Calculated properties

NaLa2(CO3)3F in P-6m2 (at 300 K) was studied in r²SCAN, where its phonon thermal conductivity equals 2.5 W m⁻¹ K⁻¹, its κ_L (isotopically pure) equals 2.5 W m⁻¹ K⁻¹, its κ_L at 100 nm grain size equals 2.1 W m⁻¹ K⁻¹, its lattice thermal diffusivity α_L equals 1.1 mm²/s and its isochoric volumetric heat capacity equals 2.25 MJ/(m³ K).

B7BrCu3O13 in F-43c, cubic (at T = 300 K) was studied in r²SCAN, where its phonon thermal conductivity equals 2.2 W m⁻¹ K⁻¹, its κ_L (isotopically pure) equals 2.2 W m⁻¹ K⁻¹, its κ_L at 100 nm grain size equals 2.1 W m⁻¹ K⁻¹, its lattice thermal diffusivity α_L equals 0.86 mm²/s, its isochoric volumetric heat capacity equals 2.55 MJ/(m³ K) and its heat-capacity-weighted relative anharmonic linewidth (% of phonon frequency) equals 7.8.

Within r2SCAN+rVV10, Sr3Si2As4 in C2/c (at 600 K) is found to have an a-axis phonon thermal conductivity κ_ph of 1.9 W m⁻¹ K⁻¹, a κ_ph ∥ b of 1.6 W m⁻¹ K⁻¹ and a phonon thermal conductivity parallel to c of 1.8 W m⁻¹ K⁻¹.

BaHo2O5Pd in P4/mbm, tetragonal (at T = 300 K) was studied in r²SCAN, where its phonon thermal conductivity equals 3.2 W m⁻¹ K⁻¹, its κ_L (isotopically pure) equals 3.2 W m⁻¹ K⁻¹, its κ_L at 100 nm grain size equals 2.6 W m⁻¹ K⁻¹, its lattice thermal diffusivity α_L equals 1.2 mm²/s, its isochoric volumetric heat capacity equals 2.53 MJ/(m³ K) and its heat-capacity-weighted relative anharmonic linewidth (% of phonon frequency) equals 3.2.

β-cerium disulfide (at T = 300 K) was studied in r²SCAN, where its phonon thermal conductivity equals 2.8 W m⁻¹ K⁻¹, its κ_L (isotopically pure) equals 2.8 W m⁻¹ K⁻¹, its κ_L at 100 nm grain size equals 2.1 W m⁻¹ K⁻¹, its lattice thermal diffusivity α_L equals 1.6 mm²/s, its isochoric volumetric heat capacity equals 1.70 MJ/(m³ K) and its heat-capacity-weighted relative anharmonic linewidth (% of phonon frequency) equals 1.8.

CsAgTeS3 in P21/c (at 300 K) was studied in r2SCAN+rVV10, where its a-axis phonon thermal conductivity κ_ph equals 0.57 W m⁻¹ K⁻¹, its κ_ph ∥ b equals 0.63 W m⁻¹ K⁻¹ and its phonon thermal conductivity parallel to c equals 0.70 W m⁻¹ K⁻¹.

cupric selenate in Pnma, orthorhombic (at T = 600 K) was studied in r²SCAN, where its phonon thermal conductivity equals 1.5 W m⁻¹ K⁻¹, its κ_L (isotopically pure) equals 1.5 W m⁻¹ K⁻¹, its κ_L at 100 nm grain size equals 1.4 W m⁻¹ K⁻¹, its lattice thermal diffusivity α_L equals 0.49 mm²/s, its isochoric volumetric heat capacity equals 3.04 MJ/(m³ K) and its heat-capacity-weighted relative anharmonic linewidth (% of phonon frequency) equals 7.5.

Al4O9Sr3 in P-1, triclinic (at T = 600 K) was studied in r²SCAN, where its phonon thermal conductivity equals 1.9 W m⁻¹ K⁻¹, its κ_L (isotopically pure) equals 1.9 W m⁻¹ K⁻¹, its κ_L at 100 nm grain size equals 1.6 W m⁻¹ K⁻¹, its lattice thermal diffusivity α_L equals 0.73 mm²/s, its isochoric volumetric heat capacity equals 2.61 MJ/(m³ K) and its heat-capacity-weighted relative anharmonic linewidth (% of phonon frequency) equals 4.1.

Within r²SCAN, Al2BaS6Si in P1, triclinic (at T = 600 K) is found to have an a-axis phonon thermal conductivity κ_ph of 0.74 W m⁻¹ K⁻¹, a κ_ph ∥ b of 0.78 W m⁻¹ K⁻¹ and a phonon thermal conductivity parallel to c of 0.71 W m⁻¹ K⁻¹.

Within r2SCAN+U, delafossite silver iron oxide in R-3m, rhombohedral (at T = 300 K) is found to have a phonon thermal conductivity of 21 W m⁻¹ K⁻¹, a κ_L (isotopically pure) of 21 W m⁻¹ K⁻¹, a κ_L at 100 nm grain size of 13 W m⁻¹ K⁻¹, a lattice thermal diffusivity α_L of 7.6 mm²/s, an isochoric volumetric heat capacity of 2.70 MJ/(m³ K) and a heat-capacity-weighted relative anharmonic linewidth (% of phonon frequency) of 1.7.

Within r²SCAN, GeNi2Si in P21/m, monoclinic (at T = 600 K) (remark: metallic, and in good metals electrons carry most of the heat; by r2SCAN, their part is 70 W/(m K) at 300 K; the lattice part leaves out scattering by electrons, so may be too high) is found to have a phonon thermal conductivity of 3.7 W m⁻¹ K⁻¹, a κ_L (isotopically pure) of 3.7 W m⁻¹ K⁻¹, a κ_L at 100 nm grain size of 2.9 W m⁻¹ K⁻¹, a lattice thermal diffusivity α_L of 1.1 mm²/s, an isochoric volumetric heat capacity of 3.20 MJ/(m³ K) and a heat-capacity-weighted relative anharmonic linewidth (% of phonon frequency) of 2.8.

Within r²SCAN, Egyptian blue (calcium copper tetrasilicate) (at T = 300 K) is found to have a phonon thermal conductivity parallel to c of 1.1 W m⁻¹ K⁻¹.